{"formula": "orthorhombic perovskite sodium metaantimonate", "case": "absolute temperature 600 K", "xc": "DFT-r2SCAN", "frequency below which phonons contribute 50% of κ_L [cm⁻¹]": 89, "frequency below which phonons contribute 90% of κ_L [cm⁻¹]": 319}
{"formula": "AgGaSiSe4", "sg": "I-4", "case": "at 600 K", "xc": "r2SCAN+rVV10", "frequency below which phonons contribute 50% of κ_L [cm⁻¹]": 26, "frequency below which phonons contribute 90% of κ_L [cm⁻¹]": 76}
{"formula": "NaNiIO6", "sg": "P312, No. 149", "case": "absolute temperature 300 K", "xc": "DFT-r2SCAN", "frequency below which phonons contribute 50% of κ_L [cm⁻¹]": 91, "frequency below which phonons contribute 90% of κ_L [cm⁻¹]": 191}
{"formula": "Cu2Ga2Se3S", "sg": "C2", "case": "at 600 K", "xc": "DFT-r2SCAN", "frequency below which phonons contribute 50% of κ_L [cm⁻¹]": 30, "frequency below which phonons contribute 90% of κ_L [cm⁻¹]": 69}
{"formula": "BiGeTe3", "sg": "P-31m, No. 162", "case": "absolute temperature 300 K", "xc": "r2SCAN+rVV10", "frequency below which phonons contribute 50% of κ_L [cm⁻¹]": 24, "frequency below which phonons contribute 90% of κ_L [cm⁻¹]": 55}
{"formula": "MgAl2SiN4", "sg": "I-42m, No. 121", "case": "absolute temperature 600 K", "xc": "DFT-r2SCAN", "frequency below which phonons contribute 50% of κ_L [cm⁻¹]": 178, "frequency below which phonons contribute 90% of κ_L [cm⁻¹]": 397}
{"formula": "silicon(II) sulfide (SiS)", "sg": "Cmc21, No. 36", "case": "absolute temperature 600 K", "xc": "r2SCAN+rVV10", "frequency below which phonons contribute 50% of κ_L [cm⁻¹]": 126, "frequency below which phonons contribute 90% of κ_L [cm⁻¹]": 276}
{"formula": "cesium manganese trichloride (CsMnCl3)", "sg": "R-3m, No. 166", "case": "absolute temperature 300 K", "xc": "r2SCAN+U+rVV10", "frequency below which phonons contribute 50% of κ_L [cm⁻¹]": 31, "frequency below which phonons contribute 90% of κ_L [cm⁻¹]": 153}
{"formula": "CaMnSbO6", "sg": "P-31c", "case": "at 300 K", "xc": "r2SCAN+U", "frequency below which phonons contribute 50% of κ_L [cm⁻¹]": 66, "frequency below which phonons contribute 90% of κ_L [cm⁻¹]": 148}
{"formula": "hexagonal Pd2Ge", "sg": "P-62m", "case": "at 300 K", "xc": "DFT-r2SCAN", "frequency below which phonons contribute 50% of κ_L [cm⁻¹]": 43, "frequency below which phonons contribute 90% of κ_L [cm⁻¹]": 144}
{"formula": "Ga2TeS2", "sg": "I41md, No. 109", "case": "absolute temperature 300 K", "xc": "r2SCAN+rVV10", "frequency below which phonons contribute 50% of κ_L [cm⁻¹]": 27, "frequency below which phonons contribute 90% of κ_L [cm⁻¹]": 88}
{"formula": "CrSbS4", "sg": "C2/m, No. 12", "case": "absolute temperature 300 K", "xc": "r2SCAN+rVV10", "frequency below which phonons contribute 50% of κ_L [cm⁻¹]": 68, "frequency below which phonons contribute 90% of κ_L [cm⁻¹]": 146}